Simulation summary

r²SCAN+rVV10 gives Se-As-Sn glass (16 at.% As and 13 at.% Sn, balance Se) (remark: a learned potential made the glass) an optical dielectric constant of 8.41 and a total static dielectric constant of 12.7.